First-principles data

crystal; space group; method; remark; result
hcp palladium; P6_3/mmc; r²SCAN; -; "cell volume V 30.10 Å³; number of atoms in the cell 2"
trigonal Mg6SSe3Te2; P3m1; r²SCAN; -; "cell volume V 334.6 Å³; number of atoms in the cell 12"
rhombohedral MgFe2TaO6; R3; r²SCAN; not the ground state; "cell volume V (hexagonal axes) 321.1 Å³; number of atoms in the cell 30"
orthorhombic LiBaBSe3; P2_12_12_1; HSEsol; -; "cell volume V 563.5 Å³; number of formula units Z 4"